Simulation summary

triclinic C6H6CeNO8S [P-1]
functional: r2SCAN+rVV10
unit cell volume (46 atoms): 478.9 Å³

Ni5Sn [C2/m]
functional: PBEsol
unit cell volume: 141.0 Å³
number of atoms in the cell: 12

orthorhombic Ca-Mg-Mn compound CaMgMn [Pnma]
functional: PBE
cell volume: 304.2 Å³
number of formula units Z: 4

cubic strontium bismuth nitride Sr3BiN [Pm-3m]
functional: r2SCAN
volume of the unit cell: 142.4 Å³
number of formula units Z: 1
volume per atom: 28.49 Å³

NiAs-type niobium(II) sulfide [P6_3/mmc]
functional: SCAN
cell volume V: 62.89 Å³
number of formula units Z: 2

Nb2CAs MAX phase [P63/mmc]
functional: BEEF-vdW
unit-cell volume (Z = 2): 115.9 Å³

cubic rhenium aluminum germanide Re6AlGe [Pm-3]
functional: HISS
unit-cell volume (Z = 1): 114.4 Å³

Cr16O23 [C2]
functional: r2SCAN+U
volume of the unit cell (Z = 2): 773.8 Å³
volume per atom: 9.920 Å³

rhombohedral Ti2CBi [R-3m]
functional: r2SCAN
unit-cell volume (hexagonal axes): 193.4 Å³
number of atoms in the cell: 12

FeVSiO5 [C2/c]
functional: r2SCAN+U
unit cell volume (32 atoms): 359.4 Å³
volume per atom: 11.23 Å³

VCuAl [P4/nmm]
functional: PET-OMat-S (machine-learned potential)
unit cell volume: 81.23 Å³
number of formula units Z: 2
volume per atom: 13.54 Å³

CdMgO2 [P4/mmm]
functional: SevenNet-l3i5 (machine-learned potential)
unit cell volume (4 atoms): 48.02 Å³